{"compound": "CaPdO(AsO4)", "space_group": "P-1, No. 2", "method": "r2SCAN shifted to the HSE06 gap", "refractive index at 589 nm (at 17° from c)": 1.63, "refractive index at 589 nm (at 53° from a)": 2.20, "refractive index at 589 nm (at 27° from b)": 2.49}
{"compound": "Si5Ge6C", "space_group": "P3m1", "method": "DFT-PBEsol", "volume [Å³ per atom]": 19.9}